Simulation summary

formula & space group & case & functional & remark & ΔE vs. ferromagnetic start [meV per Cr atom] \\
\hline
CrIn2Se2S2 & Imma, orthorhombic & no spin & HSE & doubtful: it includes the strain energy of another functional's geometry & 2355 \\
CrAl4 & I4/m, tetragonal & spins alternating (001) planes & vdW-DF-cx & doubtful: it includes the strain energy of another functional's geometry & -4.85 \\